1. TaPd in #129, -2% uniaxial strain along [100]: PBEsol+DMFT electronic heat capacity coefficient γ 2.580 mJ/(mol K²)
2. NbRh2Al in #225: PBEsol+DMFT electronic heat capacity coefficient γ 15.516 mJ/(mol K²)